Calculated properties

| formula | space group | system | theory | 50% quantile of the κ$_{L}$-weighted phonon frequency distribution [cm-1] | 90% quantile of the κ$_{L}$-weighted phonon frequency distribution [cm-1] |
|---|---|---|---|---|---|
| BaAlGeH | No. 156 | at 600 K | r²SCAN | 63 | 129 |